{"compound": "B20 PtAl", "method": "DFT-PBEsol", "cell volume [Å³]": 115.1, "number of atoms in the cell": 8}
{"compound": "Cu2Al3 intermetallic", "space_group": "P-3m1, trigonal", "method": "DFT-PBE", "cell volume [Å³]": 75.31, "number of formula units Z": 1, "volume per atom [Å³]": 15.06}